First-principles data

We ran DFT-r2SCAN on Hf6SnSb [Pm-3] and found that its energy above the ground-state hull is 97 meV atom⁻¹, its crystal binding energy relative to isolated atoms is 5.76 eV per atom, its DOS(EF) is 1.17 per eV per atom, its γ_bare is 22.08 mJ/(mol K²), its theoretical density is 12.67 g cm⁻³ and its E_form (SOC) is -0.266 eV per atom.